First-principles data

Task: estimate the DFT-r2SCAN result for Y8MnFe4Sc2GaO24 (I41).
Answer: D_calc 5.02 g/cc, decomposition energy ΔEd (compound minus competing phases) 45 meV/atom and cohesive energy of the solid 6.44 eV/atom

Task: estimate the r2SCAN+rVV10 result for MoSb2O6(SO4)2 (R-3).
Answer: D_calc 4.53 g/cc, decomposition energy ΔEd (compound minus competing phases) 33 meV/atom and cohesive energy of the solid 4.53 eV/atom

Task: estimate the DFT-r2SCAN result for Hf2NiGa3 (Cm).
Answer: D_calc 10.73 g/cc, decomposition energy ΔEd (compound minus competing phases) 27 meV/atom, cohesive energy of the solid 4.88 eV/atom and density of states at the Fermi level 0.40 per eV per atom

Task: estimate the r2SCAN+rVV10 result for Mg11ZnSe12 (P3m1).
Answer: D_calc 4.40 g/cc, decomposition energy ΔEd (compound minus competing phases) 39 meV/atom and cohesive energy of the solid 3.63 eV/atom

Task: estimate the DFT-r2SCAN result for TiGe3N5 (P21/m).
Answer: D_calc 5.08 g/cc, decomposition energy ΔEd (compound minus competing phases) 106 meV/atom, cohesive energy of the solid 4.93 eV/atom and density of states at the Fermi level 0.09 per eV per atom

Task: estimate the r2SCAN+rVV10 result for dipotassium tritelluride (K2Te3) (Pnma).
Answer: D_calc 4.16 g/cc, decomposition energy ΔEd (compound minus competing phases) -29 meV/atom and cohesive energy of the solid 2.73 eV/atom

Task: estimate the r2SCAN+U result for Cu3Co3Te2O12 (R-3).
Answer: D_calc 6.14 g/cc and decomposition energy ΔEd (compound minus competing phases) 6 meV/atom

Q: What does r2SCAN+rVV10 give for amorphous Sb32As25Te43 (remark: a learned potential made the glass)?
A: The material density is 5.724 g/cc, the modulus of elasticity is 23.178 GPa, the ⟨CN⟩ is 2.733, the mean nearest-neighbour bond distance is 2.776 Å and the ΔE_form is 0.050 eV/atom.

Q: What does DFT-HSE06 give for Y3Cu3SeS5 (P31m)?
A: The D_calc is 4.576 g/cc, the average distance from each atom to its closest neighbor is 2.429 Å, the cell parameter a is 6.870 Å, the lattice constant c is 6.185 Å and the Y-site bond length averaged over the 6 nearest neighbours is 2.760 Å.

Q: What does r2SCAN+rVV10 give for Rb2Sr2Ca5 (Cmcm)?
A: The D_calc is 1.78 g/cc, the decomposition energy ΔEd (compound minus competing phases) is 31 meV/atom, the cohesive energy of the solid is 1.82 eV/atom and the density of states at the Fermi level is 1.02 per eV per atom.

Q: What does DFT-r2SCAN give for Cu3Ga (Fm-3m)?
A: The D_calc is 8.89 g/cc, the decomposition energy ΔEd (compound minus competing phases) is 20 meV/atom, the cohesive energy of the solid is 3.72 eV/atom and the density of states at the Fermi level is 0.26 per eV per atom.

Q: What does DFT-r2SCAN give for Cr3Ir (Pm-3n) (+1.5% biaxial strain in the (001) plane)?
A: The D_calc is 11.64 g/cc, the minimum first-shell distance around Ir is 2.571 Å and the maximum first-shell Ir–neighbour separation r_max is 2.600 Å.

Task: estimate the r2SCAN+rVV10 result for amorphous hafnium aluminum silicon oxynitride (Al/(Hf+Al+Si) = 0.12, Si/(Hf+Al+Si) = 0.07, N/(N+O) = 0.09) (remark: a learned potential made the glass).
Answer: material density 8.519 g/cc, modulus of elasticity 147.931 GPa, mean cation coordination number 5.967, mean nearest-neighbour bond distance 2.063 Å and ΔE_form -3.412 eV/atom

Q: What does r2SCAN+rVV10 give for amorphous Ag0.17As0.33S0.5 (remark: a learned potential made the glass)?
A: The material density is 4.258 g/cc, the modulus of elasticity is 27.932 GPa, the ⟨CN⟩ is 3.160, the mean nearest-neighbour bond distance is 2.446 Å and the ΔE_form is -0.059 eV/atom.

Task: estimate the DFT-r2SCAN result for Cu2TiO5 (Cmcm).
Answer: D_calc 4.90 g/cc, decomposition energy ΔEd (compound minus competing phases) 116 meV/atom and cohesive energy of the solid 4.86 eV/atom

Task: estimate the r2SCAN+rVV10 result for HXeF (R3m).
Answer: D_calc 3.99 g/cc, decomposition energy ΔEd (compound minus competing phases) 1141 meV/atom and cohesive energy of the solid 1.10 eV/atom

Q: What does DFT-r2SCAN give for L12 ZrAl3 (Pm-3m)?
A: The D_calc is 4.19 g/cc, the decomposition energy ΔEd (compound minus competing phases) is 24 meV/atom, the cohesive energy of the solid is 4.62 eV/atom and the density of states at the Fermi level is 0.42 per eV per atom.
Measurements on ZrAl3 (tetragonal, I4/mmm) find a density of 4.1 g/cm³.

Q: What does DFT-r2SCAN give for YRuVO6 (P21/c)?
A: The D_calc is 5.57 g/cc, the decomposition energy ΔEd (compound minus competing phases) is 145 meV/atom and the cohesive energy of the solid is 6.02 eV/atom.

Q: What does DFT-r2SCAN give for rutile niobium(IV) oxide (spin polarization neglected)?
A: The D_calc is 5.87 g/cc, the cohesive energy of the solid is 6.78 eV/atom and the density of states at the Fermi level is 0.489 per eV per atom.
Experiment gives NbO2 (rutile type, P42/mnm) a density of 5.9 g/cm³. Experiment gives NbO2 (tetragonal, I41/a) a cohesive energy of 6.9272 eV per atom (0 K).

Task: estimate the DFT-r2SCAN result for LaScS2 (R-3m).
Answer: D_calc 4.828 g/cc, average distance from each atom to its closest neighbor 2.708 Å, cell parameter a 3.857 Å, lattice constant c 19.86 Å and Sc-site bond length averaged over the 6 nearest neighbours 2.635 Å

Task: estimate the a learned potential result for amorphous Al65Sc22La13 oxide.
Answer: mass density ρm 3.688 g/cc, total atomic number density 79.905 atoms/nm³ and mean cation coordination number 5.058

Q: What does vdW-DF3-opt2 give for NbTeS4 (P21/c)?
A: The D_calc is 4.19 g/cc, the decomposition energy ΔEd (compound minus competing phases) is 59 meV/atom and the density of states at the Fermi level is 0.16 per eV per atom.

Q: What does DFT-r2SCAN give for Al2MoN4 (I-42d)?
A: The D_calc is 4.13 g/cc, the decomposition energy ΔEd (compound minus competing phases) is 175 meV/atom and the cohesive energy of the solid is 5.51 eV/atom.

Task: estimate the r2SCAN+rVV10 result for amorphous Ag0.22Ge0.07Se0.48S0.23 (remark: a learned potential made the glass).
Answer: material density 5.031 g/cc, modulus of elasticity 25.850 GPa, ⟨CN⟩ 3.353, mean nearest-neighbour bond distance 2.523 Å and ΔE_form -0.013 eV/atom